First-principles data

According to PET-OMat-S (machine-learned potential), Sc5GeTe4 [I4/m] has a volume of the unit cell (20 atoms) of 497.9 Å³ and a volume per atom of 24.89 Å³. According to r2SCAN meta-GGA, Y2Co2SnC [Immm] has a volume of the unit cell of 217.3 Å³ and a number of atoms in the cell of 12.